DFT (r2SCAN) run on La3CdAlS7 in P6_3 finished: per-axis rms displacement of La atoms from equilibrium at 0 K = 0.038 Å, per-axis rms displacement of Cd atoms from equilibrium at 0 K = 0.042 Å, per-axis rms displacement of Al atoms from equilibrium at 0 K = 0.051 Å, per-axis rms displacement of S atoms from equilibrium at 0 K = 0.053 Å
DFT (r2SCAN) run on (100)-oriented CoBe5 surface in F-43m, outermost layer Be, subsurface 2 Be and, on the other side, outermost layer 2 Be, subsurface Co finished: mean specific surface energy = 2.62 J m⁻², mean tensile surface stress averaged over in-plane directions = -0.3 N/m
DFT (r2SCAN) run on BaNd2PdO5 in P4/mbm, at 600 K finished: percentage ratio of third-order to harmonic forces under classical thermal sampling = 22, percent 4-phonon contribution to τ⁻¹ of heat-carrying phonons = 18, Wigner coherence term as a percentage of total κL = 31
PBEsol+SOC run on Sr2LiSi in Amm2, on the lattice of Sr2CuSi finished: calculated energy gap = 0.00 eV
DFT (r2SCAN) run on Cu4O(AsO4)2 in P-1 finished: energy above the convex hull = 14 meV atom⁻¹, cohesive energy per atom = 4.15 eV per atom, density ρ = 5.01 g/cc
r²SCAN+U, at the ground state's structure run on LaAlBr6 in P4_122 finished: estimated EC − E_5d(Ce³⁺) = 0.83 eV
MACE-MPA-0 (machine-learned potential) run on V6Mo in R-3 finished: second-order elastic constant C44 = 61.16 GPa, νH = 0.409, polycrystalline P-wave velocity = 5.912 km/s, polycrystalline shear wave velocity = 2.325 km/s, ΘD (elastic) = 327.8 K
hybrid DFT (HSE06) run on Sr3Ti2O6 in I4/mmm finished: formation enthalpy = -2.96 eV per atom
r²SCAN+U shifted to the HSE06 gap run on RbCe(CO3)2 in C2/c finished: 589 nm refractive index for polarization 24° off the c-axis = 1.56, index of refraction for b-polarized light (589 nm) = 1.65, principal refractive index at 589 nm (45° from a) = 1.66
r²SCAN+U run on BaCoTeO6 in C2 finished: density of states effective mass for electrons = 11 mₑ, effective density of states in the conduction band at 300 K = 9e+20 cm⁻³, splitting between the lowest CB and the next like-spin CB = 0.09 eV, hole effective mass mh* = 8.8 mₑ, mdh* = 7.0 mₑ, hole effective density of states (Nv) at 300 K = 4.6e+20 cm⁻³
hybrid DFT (HSE06) run on W3Te2Se4 in P-6m2 finished: calculated Eg (direct) = 1.10 eV, calculated Eg^SOC = 0.78 eV, calculated Eg^dir (with SOC) = 0.78 eV
r²SCAN+rVV10 with HSE06 band edges run on ordered CdTe0.75Se0.25 in R3m, Se vacancy, at the allowed chemical potentials that minimize its formation energy (remark: further charges may be stable) finished: defect formation energy at the valence band maximum (q = +2) = 0.22 eV, defect formation energy at the valence band maximum (q = +1) = 1.27 eV, defect formation energy at the valence band maximum (q = 0) = 1.51 eV
r²SCAN with HSE06 band edges run on SrSnO3 in Imma, N-for-O substitution, Wyckoff position 8g (0.25, 0.04, 0.25) (remark: The perfect crystal gains by a distortion that a defect or a carrier set off in another calculation, so it is probably unstable at 0 K, and these numbers are for the undistorted form) finished: zero-phonon transition energy for hole capture by the q = -1 defect = 2.33 eV, lattice relaxation energy for hole capture by the -1 charge state = 1.01 eV, mean energy of the phonons coupled to hole capture by a centre of charge -1 = 47 meV, Huang–Rhys factor S (lower bound, hole capture, q = -1) = 21.3, classical barrier height Eb for nonradiative h⁺ capture at q = -1 = 0.43 eV, emission peak energy for radiative hole capture in charge state -1 = 1.32 eV
r²SCAN+rVV10 run on AuSbO2 in Cc finished: density ρ = 10.35 g/cc, energy relative to competing phases = 96 meV atom⁻¹, cohesive energy per atom = 4.16 eV per atom, density of states at the Fermi energy = 0.08 per eV per atom
r²SCAN+U run on Sr2CoScO5 in P2_1 finished: mean net atomic charge of Sr from Bader analysis = 1.59 e, mean net atomic charge of Co from Bader analysis = 1.56 e, mean net atomic charge of Sc from Bader analysis = 2.04 e, mean net atomic charge of O from Bader analysis = -1.35 e
hybrid DFT (HSE06) run on CaMn2PN in Cmcm finished: calculated energy gap = 1.21 eV
r²SCAN+rVV10 run on Cs2Bi2ZnS5 in Pnma finished: minimum Zn–S interatomic distance = 2.33 Å, minimum Bi–S interatomic distance = 2.64 Å, minimum Cs–S interatomic distance = 3.42 Å
r²SCAN+rVV10 run on Sc4Mg in I4/mmm finished: elongation of the Wulff shape = 1, flatness of the equilibrium crystal habit = 1.113, area-weighted mean surface energy from the Wulff construction = 1.30 J m⁻², 5 nm particle formation energy = 0.264 eV per atom, sphericity of the Wulff shape = 0.94
DFT (r2SCAN) run on Ba4Ca5 in I4/mmm finished: hydrostatic bulk modulus = 10.8 GPa
DFT (PBEsol) run on PtNi2Cu4 in R3m, Co substituting for Cu (next to 6 Cu, 3 Ni and 3 Pt), 25% Co (remark: doubtful) finished: spin polarisation near the Fermi level = -41.76 %, net spin magnetisation per cell = 2.571 Bohr magnetons
r²SCAN with HSE06 band edges run on AgTaO3 in R-3c, C-for-O substitution (remark: further charges may be stable) finished: zero-phonon transition energy for hole capture by the q = -2 defect = 2.23 eV, lattice relaxation energy for hole capture by the -2 charge state = 0.65 eV, mean energy of the phonons coupled to hole capture by a centre of charge -2 = 57 meV, Huang–Rhys factor S (lower bound, hole capture, q = -2) = 11.4, emission peak energy for radiative hole capture in charge state -2 = 1.58 eV
hybrid DFT (HSE06) run on ordered Hf0.5Zr1.5S3 in C2/m finished: calculated energy gap = 0.00 eV
DFT (r2SCAN) run on Ni3Ga2Al in P-3m1, (11-20) surface, 8.1 Å film finished: surface formation energy = 1.40 J m⁻²
DFT (r2SCAN) run on (001)-oriented MnCo4Ga5 surface in P4/mmm, outermost layer half a plane of Mn, subsurface Ga finished: WF = 3.98 eV
r²SCAN+rVV10 run on CsScO2 in I-42d, (101) surface finished: surface formation energy = 0.93 J m⁻²
r²SCAN+rVV10 with HSE06 band edges run on Na3NdSc2Te6 in C2/m, Na on Nd's site, in the growth that favours it most (remark: further charges may be stable) finished: formation energy for EF in the middle of the band gap = -0.18 eV
r²SCAN+U run on Mg2Ni(SeO3)2Cl2 in C2/m finished: zz component of the Mg electric-field-gradient tensor in its principal axis system = 1.55 ×10²¹ V/m², EFG asymmetry (Mg) = 0.57, abs(CQ) for Mg = 7.46 MHz, frequency of the uppermost Mg NQR line = 2.12 MHz, zz component of the Ni electric-field-gradient tensor in its principal axis system = 12.3 ×10²¹ V/m², EFG asymmetry (Ni) = 0.26
DFT (r2SCAN) run on Pt3AuZn4 in P4/mmm (remark: metallic, and in good metals electrons carry most of the heat) finished: Wiedemann–Franz estimate of κe at T = 300 K = 110 W/m·K, bulk/shear modulus ratio = 3.23, P-wave velocity VP = 4.07 km/s, vt = 1.91 km/s, average sound velocity = 2.15 km/s, θD = 262 K, minimum lattice thermal conductivity κ_min = 0.74 W/m·K
rev-vdW-DF2 run on Ge3NO4F3 in R3 finished: formation enthalpy = -1.30 eV per atom
DFT (r2SCAN) run on Ho4FeGa12 in Im-3m (remark: metallic, and in good metals electrons carry most of the heat) finished: bulk/shear modulus ratio = 1.52, P-wave velocity VP = 4.37 km/s, vt = 2.59 km/s, average sound velocity = 2.86 km/s, θD = 325 K, minimum lattice thermal conductivity κ_min = 0.77 W/m·K
r²SCAN+rVV10 run on Cs3Pu3SbS8 in R-3m finished: zz component of the Cs electric-field-gradient tensor in its principal axis system = -14.3 ×10²¹ V/m², EFG asymmetry (Cs) = 0.47, abs(CQ) for Cs = 1.19 MHz, frequency of the uppermost Cs NQR line = 0.249 MHz, zz component of the Sb electric-field-gradient tensor in its principal axis system = -3.43 ×10²¹ V/m², EFG asymmetry (Sb) = 0.00
r²SCAN+rVV10 run on HgSnS in Cmme finished: volume per atom = 24.9 Å3/atom